When Sc2IrO5 (P1) is calculated with r2SCAN, the net magnetic moment is 0.00 μB/formula unit. We ran AM05 on Pt6AuMn (Fm-3m) (remark: not the ground state) and found that its net magnetic moment is 4.98 μB/formula unit. We ran r2SCANh on Ag12Al11SbSe12S12 (P1) and found that its net magnetic moment is 0.00 μB/formula unit. When Ba₃CrF₁₀ (#63) is calculated with PBE+U (remark: another spin order may be lower), the net magnetic moment is 2.00 μB/formula unit. When BaPtIrO₆ (#149) is calculated with r2SCAN, the net magnetic moment is 0.00 μB/formula unit. When Os2IrP6 (Pnnm) is calculated with r2SCAN, the net magnetic moment is 0.00 μB/formula unit. When PbCe2ThGe4O16 (P1) is calculated with r2SCAN, the net magnetic moment is 0.00 μB/formula unit. When YbMgAu (Pnma) is calculated with r2SCAN, the net magnetic moment is 0.00 μB/formula unit. We ran r2SCAN on Be4P6N12S (P1) and found that its net magnetic moment is 0.00 μB/formula unit. We ran r2SCAN+U on CrSnSbO6 (P-31c) and found that its net magnetic moment is 0.00 μB/formula unit. When In₂SiF₆ (#225) is calculated with r2SCAN, the net magnetic moment is 0.00 μB/formula unit. We ran r2SCAN on LiCu₅AgBe₃ (#99) and found that its net magnetic moment is 0.00 μB/formula unit. We ran PBE on ZrTiCo₂ (#225) and found that its net magnetic moment is 1.8 μB/formula unit. When MnNi₂Al₃ (#123) is calculated with r2SCAN (remark: not the ground state), the net magnetic moment is 3.00 μB/formula unit. We ran HSE06 on RuCo₅ (#189) (remark: another spin order may be lower) and found that its net magnetic moment is 10.79 μB/formula unit. We ran r2SCAN on imiterite (Ag₂HgS₂) (#14) and found that its net magnetic moment is 0.00 μB/formula unit. We ran r2SCAN on VMn (Pm-3m) and found that its net magnetic moment is 0.21 μB/formula unit. We ran r2SCAN on Y2Ge2O7 (C2/m) and found that its net magnetic moment is 0.00 μB/formula unit. We ran r2SCAN on DyY2PdIn5 (Amm2) (remark: another spin order may be lower) and found that its net magnetic moment is 4.58 μB/formula unit. When CaCeAlO₄ (#107) is calculated with r2SCAN+U (remark: the magnetic order is undecided), the net magnetic moment is 1.00 μB/formula unit. We ran r2SCAN on Th₃As₃Te (#161) and found that its net magnetic moment is 0.00 μB/formula unit. We ran r2SCAN+rVV10 on CsRb₂NpBr₈ (#10) and found that its net magnetic moment is 0.00 μB/formula unit. When Co₆Ga₂Al₄ZnIn (#12) is calculated with vdW-DF2 (remark: another spin order may be lower), the net magnetic moment is 1.50 μB/formula unit. When EuP₂O₄I (#123) is calculated with LDA+U+SOC (remark: another spin order may be lower), the net magnetic moment is 6.21 μB/formula unit. When BeCdGe₂As₄ (#82) is calculated with HSE06, the net magnetic moment is 0.00 μB/formula unit. We ran r2SCAN on TaWB₂ (#12) and found that its net magnetic moment is 0.00 μB/formula unit. We ran r2SCAN on CaPtAl₂ (#63) and found that its net magnetic moment is 0.00 μB/formula unit. We ran r2SCAN+rVV10 on RbYTe5 (P4bm) and found that its net magnetic moment is 0.00 μB/formula unit. When SbTe₅ (#20) is calculated with r2SCAN+rVV10, the net magnetic moment is 0.00 μB/formula unit. When NaSnN (#186) is calculated with r2SCAN, the net magnetic moment is 0.00 μB/formula unit. We ran r2SCAN+rVV10 on BaSb8 (P4/mmm) and found that its net magnetic moment is 0.00 μB/formula unit. When Ba₅PdSn₂ (#69) is calculated with r2SCAN, the net magnetic moment is 0.00 μB/formula unit.